Simulation summary

| Crystal | Theory | Result |
|---|---|---|
| P63/mmc C(0001) on Pm-3m YPt3(111) | r²SCAN+rVV10 | work of separation 0.60 J/m²; shortest distance across 2.86 Å; contact potential 0.06 eV |
| R-3m RbNdSe2(10-14) on I-42d AgInTe2(110) | r²SCAN+rVV10 | work of separation 0.389 J/m²; shortest distance across 2.67 Å; interface dipole -0.919 eV |